Crystal, Space group, Method, Result
In2SeS, R3m, r²SCAN+D3(BJ), unit cell volume (hexagonal axes) 335.5 Å³; number of atoms in the cell 12; volume per atom 27.96 Å³
wurtzite GaAs, P63mc, WC, unit-cell volume 92.97 Å³; number of atoms in the cell 4